First-principles data

compound & space group & system & functional & remark & result \\
\hline
BaSbAs(11-20) slab & P3m1 & 9.6 Å thin film & HSE & doubtful: it includes the strain energy of another functional's geometry & surface energy per unit area 0.30 J m⁻² \\
MgAgF$_3$(10-14) slab & R-3c & F-terminated, with AgMgF beneath, from the bulk band edges & r²SCAN & - & surface ionization potential (IP) 7.04 eV \\